Simulation summary

Crystal & Symmetry & Theory & Result \\
\hline
BaSrHf2O6 & R3 & SCAN+rVV10 & unit-cell volume (hexagonal axes) 453.1 Å³; number of atoms in the cell 30 \\
intermetallic Mg7Zn & Fm-3m, cubic & SOGGA & unit-cell volume 679.3 Å³; number of formula units Z 4 \\
olivine-type ScLiSiO4 & - & DFT-r2SCAN & unit-cell volume 299.0 Å³; number of formula units Z 4 \\
platinum silver oxide PtAgO2 & P2/m, monoclinic & MACE-MPA-0 (machine-learned potential) & unit-cell volume (8 atoms) 113.5 Å³ \\
intermetallic AcMg6Au4 & P-6m2, hexagonal & DFT-r2SCAN & unit-cell volume 233.8 Å³; number of atoms in the cell 11 \\
Ag3NO3Se & R3c, rhombohedral & DFT-r2SCAN & unit-cell volume (hexagonal axes) 716.0 Å³; number of atoms in the cell 48 \\
cubic NbNaO3 & - & DFT-PBE & unit-cell volume (5 atoms) 62.85 Å³; volume per atom 12.57 Å³ \\
silver gold bromide AgAuBr3 & C2/m, monoclinic & r2SCAN+rVV10 & unit-cell volume 587.8 Å³; number of formula units Z 4 \\
Hg5MgSe4Te2 & P31m, trigonal & DFT-PBEsol & unit-cell volume (12 atoms) 362.9 Å³ \\
lithium copper zirconium sulfide LiCuZrS3 & Cmcm, orthorhombic & DFT-PBE & unit-cell volume 441.1 Å³; number of formula units Z 4 \\
intermetallic MgScBi & P4/nmm, tetragonal & DFT-r2SCAN & unit-cell volume (Z = 2) 152.8 Å³; volume per atom 25.47 Å³ \\
calcium ruthenium fluoride Ca2RuF8 & C2/m, monoclinic & DFT-r2SCAN & unit-cell volume (Z = 2) 296.6 Å³ \\
lanthanum manganese carbide La2Mn17C2 & C2/m, monoclinic & DFT-PBE & unit-cell volume (42 atoms) 543.9 Å³ \\
Rb3NbSe4 & I-43m & TPSSh & unit-cell volume (16 atoms) 602.3 Å³ \\
strontium copper silicide SrCuSi3 & I4mm, tetragonal & MACE-MPA-0 (machine-learned potential) & unit-cell volume (10 atoms) 182.6 Å³ \\
CdZnTe2 & P3m1 & PBEsol+D3 & unit-cell volume 119.5 Å³; number of atoms in the cell 4 \\
intermetallic RuFe2Ni & P4/mmm, tetragonal & CHGNet 0.3.0 (machine-learned potential) & unit-cell volume (Z = 1) 48.88 Å³ \\
AlGaSb2 & P-4m2 & DFT (LDA) & unit-cell volume 112.3 Å³; number of formula units Z 1 \\
B2 NiAl & - & PET-OMAD-S (machine-learned potential) & unit-cell volume (Z = 1) 23.47 Å³ \\
silver rhodium chloride Ag2RhCl6 & R-3, rhombohedral & r2SCAN+D3(BJ)-ATM+SOC & unit-cell volume (hexagonal axes) 608.9 Å³; number of atoms in the cell 27 \\
WIr3O8 & C2/m & DFT-PBEsol & unit-cell volume (24 atoms) 258.8 Å³ \\
calcium beryllium scandium nitride Ca2BeSc2N4 & I4/mmm, tetragonal & DFT-r2SCAN & unit-cell volume (18 atoms) 231.1 Å³ \\
yttrium molybdenum boride Y3MoB7 & Cmcm, orthorhombic & DFT-r2SCAN & unit-cell volume (Z = 4) 527.1 Å³ \\
intermetallic Pt2SnBi & P-6m2, hexagonal & DFT-PBEsol & unit-cell volume 85.16 Å³; number of formula units Z 1 \\